With r2SCAN + spin-orbit coupling, we obtain for monoclinic Co$_{2}$Ni$_{7}$Pt$_{2}$ (C2/m) a bound on the energy product of 158 kJ/m³ and a spin magnetisation of 0.89 T.
Calculations on Co2Pt (Pnma) with r2SCAN + spin-orbit coupling yield a bound on the energy product of 343 kJ/m³ and a spin magnetisation of 1.32 T.